Simulation summary

r2SCAN+rVV10 predicts that CuAl (001) on LiAlGe (110) (remark: this method failed a lab check: work of separation) has a work of separation of 2.02 J/m^2. r2SCAN+rVV10 gives Pm-3m CsCl(110) on P42/mnm SnO2(100) a work of separation of 0.463 J/m^2, a shortest interatomic distance across the interface of 2.56 Å and an interface dipole of -2.88 eV. r2SCAN+rVV10 predicts that Sb (0001) in contact with ZnO (10−10) (remark: this method failed a lab check: a work of adhesion's change between two substrates) has a work of separation of 0.57 J/m^2, an effective work of adhesion min(W<sub>sep</sub>, 2γ_metal) of 0.57 J/m^2 and an equilibrium contact angle of 24 degrees. r2SCAN+rVV10 gives tetragonal HfO<sub>2</sub> (101) on NbBO<sub>4</sub> (100) a work of separation of 1.74 J/m^2, a shortest interatomic distance across the interface of 1.85 Å and an interface dipole of -0.95 eV. r2SCAN+rVV10 predicts that tetragonal GeO<sub>2</sub> (110) on Ba<sub>2</sub>CaWO<sub>6</sub> (110) has a work of separation of 1.60 J/m^2, a shortest interatomic distance across the interface of 1.77 Å and an interface dipole of 3.77 eV. r2SCAN+rVV10 gives La(001) on BAs(110) (zinc blende structure) (remark: this method failed its lab check) a work of separation of 2.39 J/m^2, an effective work of adhesion min(W<sub>sep</sub>, 2γ_metal) of 1.68 J/m^2 and an equilibrium contact angle of 0 degrees. r2SCAN+rVV10 gives NaCl (100) on Te<sub>2</sub>O<sub>5</sub> (100) a work of separation of 0.267 J/m^2, a shortest interatomic distance across the interface of 2.23 Å and an interface dipole of -0.836 eV. r2SCAN+rVV10 predicts that Ag (001) in contact with rutile-type TiO<sub>2</sub> (101) (remark: this method failed a lab check: a work of adhesion's change between two substrates) has a work of separation of 0.830 J/m^2, an effective work of adhesion min(W<sub>sep</sub>, 2γ_metal) of 0.826 J/m^2 and an equilibrium contact angle of 111 degrees. r2SCAN+rVV10 predicts that Fm-3m TaN(100) on P-421m BaS3(001) (remark: this method failed a lab check: work of separation) has a work of separation of 2.01 J/m^2. r2SCAN+rVV10 predicts that P6/mmm AlB2(10-11) on Amm2 BaTiO3(100) (remark: this method failed a lab check: work of separation) has a work of separation of 1.49 J/m^2. r2SCAN+rVV10 gives PdS (001) on TeO<sub>2</sub> (101) a work of separation of 0.63 J/m^2, a shortest interatomic distance across the interface of 2.16 Å and an interface dipole of 0.92 eV. r2SCAN+rVV10 predicts that cubic CdS (110) on BaMgF<sub>4</sub> (010), lattice match 2 has a work of separation of 0.288 J/m^2, a shortest interatomic distance across the interface of 2.44 Å and an interface dipole of 0.626 eV.